Simulation summary

formula & symmetry & functional & unit-cell volume (22 atoms) [Å³] \\
\hline
Y$_7$Ni$_2$Te$_2$ & Imm2 & HSE06 & 585.0 \\